1. SrZnSb in C2/m: r²SCAN+rVV10 shifted to the HSE06 gap computed energy difference ΔE (absorption onset minus band gap) 0.29 eV, E_onset (direct absorption, α = 10/μm) 1.71 eV, α at 589 nm (direct transitions only) 27 per μm, theoretical maximum power conversion efficiency of a 0.5 μm thick solar cell from direct absorption 19.1 %
2. CaMoF6 in R-3: r²SCAN+U shifted to the HSE06 gap computed energy difference ΔE (absorption onset minus band gap) 0.13 eV, E_onset (direct absorption, α = 10/μm) 5.77 eV, α at 589 nm (direct transitions only) 0.00 per μm, theoretical maximum power conversion efficiency of a 0.5 μm thick solar cell from direct absorption 1.9 %